Computed values

| Formula | Functional | Electron barrier [eV] |
|---|---|---|
| Ru(0001) on CaZrO3(001) (orthorhombic perovskite structure) | r²SCAN+rVV10 with HSE06 band edges | 1.90 |